Calculated properties

Formula; Symmetry; Functional; Harmonic heat capacity at 298 K by a learned potential [J/(mol K)]
YSbTe; Pnma, No. 62; a learned potential, harmonic, at constant volume, without any electrons' part, on a structure that the potential relaxed and DFT didn't; 72.6
Ge2SiP4; Pnma, No. 62; PET-MAD, harmonic, at constant volume, on a structure that the potential relaxed and DFT didn't; 149.8